Simulation summary

According to r2SCAN, Ag3ReCl2F6 [C2/m] has a volume of 17.7 Å³ per atom.
According to r2SCAN, CaCu2GaS4 (calcium copper gallium sulfide) [I-42m] has a states at the Fermi level per eV per atom of its element (Ca 3d) of 0.033, a states at the Fermi level per eV per atom of its element (Cu 3d) of 0.52, a states at the Fermi level per eV per atom of its element (Ga 4s) of 0.004, a states at the Fermi level per eV per atom of its element (Ga 4p) of 0.031 and a states at the Fermi level per eV per atom of its element (S 3p) of 0.31.